Calculated properties

1. radium mercury fluoride RaHgF<sub>5</sub> [Immm]: r2SCAN sizes of spin moments (with spin-orbit coupling, Hg) 0.31 μB, sizes of spin moments (with spin-orbit coupling, F) 0.12 μB
2. rubidium indium neptunium bromide Rb<sub>2</sub>InNpBr<sub>6</sub> [P2<sub>1</sub>/c]: r²SCAN+rVV10 sizes of spin moments (with spin-orbit coupling, Np) 3.62 μB, net spin moment (with spin-orbit coupling) 3.88 μB per formula unit
3. rubidium gadolinium yttrium telluride Rb<sub>2</sub>GdYTe<sub>4</sub> [P-3m1]: r²SCAN+rVV10 sizes of spin moments (with spin-orbit coupling, Gd) 7.00 μB
4. CePaVO6 [P-31c]: r2SCAN sizes of spin moments (with spin-orbit coupling, Ce) 0.74 μB, sizes of spin moments (with spin-orbit coupling, V) 0.94 μB, net spin moment (with spin-orbit coupling) 1.99 μB per formula unit
5. strontium yttrium iridium oxide SrYIrO<sub>6</sub> [P-31c]: r2SCAN sizes of spin moments (with spin-orbit coupling, Ir) 0.71 μB, net spin moment (with spin-orbit coupling) 1.84 μB per formula unit
6. thallium iron sulfide TlFe<sub>2</sub>S<sub>3</sub> [P2<sub>1</sub>/m]: r2SCAN sizes of spin moments (with spin-orbit coupling, Fe) 3.06 μB
7. sodium cadmium plutonium chloride NaCdPuCl<sub>6</sub> [P-31c]: r²SCAN+rVV10 sizes of spin moments (with spin-orbit coupling, Pu) 4.55 μB, net spin moment (with spin-orbit coupling) 4.86 μB per formula unit
8. lithium magnesium plutonium oxide Li<sub>3</sub>Mg<sub>2</sub>PuO<sub>6</sub> [C2/m]: r2SCAN sizes of spin moments (with spin-orbit coupling, Pu) 2.51 μB
9. Mn2CuAu6 [P42/mnm]: r2SCAN sizes of spin moments (with spin-orbit coupling, Mn) 4.22 μB, net spin moment (with spin-orbit coupling) 8.85 μB per formula unit
10. TiAgAu<sub>4</sub> intermetallic [Pmmm]: r2SCAN sizes of spin moments (with spin-orbit coupling, Ti) 0.66 μB, net spin moment (with spin-orbit coupling) 0.85 μB per formula unit
11. RbU2O5F [P4/mmm]: r²SCAN+U sizes of spin moments (with spin-orbit coupling, U) 0.86 μB
12. Ni5AuSe8 [F-43m]: r2SCAN sizes of spin moments (with spin-orbit coupling, Ni) 0.57 μB, net spin moment (with spin-orbit coupling) 1.61 μB per formula unit
13. NaGdRe4O16·4H2O [P-4n2, tetragonal]: r2SCAN sizes of spin moments (with spin-orbit coupling, Gd) 6.87 μB, net spin moment (with spin-orbit coupling) 6.97 μB per formula unit
14. copper tantalum oxide CuTa<sub>2</sub>O<sub>6</sub> [P-1]: r2SCAN sizes of spin moments (with spin-orbit coupling, Cu) 0.69 μB
15. AmPN<sub>3</sub> [C222<sub>1</sub>]: r2SCAN sizes of spin moments (with spin-orbit coupling, Am) 4.62 μB, net spin moment (with spin-orbit coupling) 4.85 μB per formula unit
16. W<sub>6</sub>Mo<sub>5</sub>Mn intermetallic [P-1]: r2SCAN sizes of spin moments (with spin-orbit coupling, Mn) 3.26 μB
17. rubidium thorium plutonium selenide Rb<sub>4</sub>ThPu<sub>3</sub>Se<sub>8</sub> [R-3m]: r²SCAN+rVV10 sizes of spin moments (with spin-orbit coupling, Pu) 4.86 μB, net spin moment (with spin-orbit coupling) 15.55 μB per formula unit